Computed values

| formula | space group | functional | result |
|---|---|---|---|
| Ca2BiVO6 | Cmc21 | DFT (r2SCAN) | unit cell volume (Z = 4) 587.6 Å³ |
| Cr3Si | Pm-3n | DFT-PBEsol | unit-cell volume (8 atoms) 89.03 Å³; volume per atom 11.13 Å³ |
| InBr | Cmcm | PET-OMAD-S (machine-learned potential) | unit-cell volume (8 atoms) 242.8 Å³ |
| natroxalate (Na2C2O4) | - | r2SCAN+rVV10 | unit cell volume 181.9 Å³; number of atoms in the cell 16 |
| KBi2ScO6 | R3 | DFT (r2SCAN) | cell volume (hexagonal axes, Z = 3) 427.8 Å³ |
| Cu3SbSe4 | Pmm2 | PET-OMat-S (machine-learned potential) | conventional cell volume 187.5 Å³; number of formula units Z 1 |
| Li2PbSi | F-43m | DFT (r2SCAN) | unit cell volume (16 atoms) 326.8 Å³; volume per atom 20.43 Å³ |
| CuHg2BS4 | I-4 | DFT (LDA) | cell volume V (16 atoms) 290.6 Å³ |